{"formula": "SrCaOs6Pt2Sb24", "sg": "R-3", "xc": "r2SCAN", "magnetic moment [μB per formula unit]": 0.00}
{"formula": "Mn5PtAs2", "sg": "I4/mmm", "xc": "r²SCAN+rVV10", "net moment [μB per formula unit]": 3.55}
{"formula": "C40 TaSi2", "xc": "r²SCAN+rVV10", "net moment [μB per formula unit]": 0.00}
{"formula": "MnSc2O4(OH)", "sg": "P1", "xc": "r²SCAN+rVV10", "remark": "the magnetic order is undecided", "net magnetic moment per formula unit [μB]": 0.00}
{"formula": "Tb5YN4", "sg": "P-3m1", "xc": "PBEsol", "remark": "4f moments left out; the magnetic order is undecided", "magnetic moment per formula unit [μB]": 0.00}
{"formula": "K4BeP2", "sg": "R-3m", "xc": "HSE06", "magnetic moment per formula unit [μB]": 0.00}
{"formula": "RbRhTe2", "sg": "R-3m", "xc": "r2SCAN", "magnetic moment per formula unit [μB]": 0.00}
{"formula": "NiGaS2Br2", "sg": "Pmm2", "xc": "LDA", "remark": "doubtful", "net moment [μB/formula unit]": 0.00}
{"formula": "Y3Mg3RuCl", "sg": "P4/nmm", "xc": "r²SCAN+rVV10", "remark": "the magnetic order is undecided", "total spin moment [μB/formula unit]": 0.00}
{"formula": "C6H8N4", "sg": "P21/c", "xc": "r2SCAN", "net moment [μB per formula unit]": 0.00}
{"formula": "antiperovskite Mn4N", "sg": "Pm-3m", "xc": "LDA", "magnetic moment [μB/formula unit]": 1.64}
{"formula": "Ti3Ge", "sg": "I-4", "xc": "r2SCAN", "remark": "the magnetic order is undecided", "total spin moment [μB/formula unit]": 0.00}
{"formula": "Ba2Cu(AsO4)2", "sg": "C2/m", "xc": "r²SCAN+U", "total spin moment per formula unit [μB]": 0.00}
{"formula": "Ni7Zn3Ga4", "sg": "R3", "xc": "PBE", "net moment per formula unit [μB]": 0.00}
{"formula": "CoPtNi", "sg": "Imm2", "xc": "r2SCAN", "net moment [μB per formula unit]": 3.04}
{"formula": "C6H3O4N2Cl", "sg": "P21/c", "xc": "r²SCAN+rVV10", "magnetic moment [μB per formula unit]": 0.00}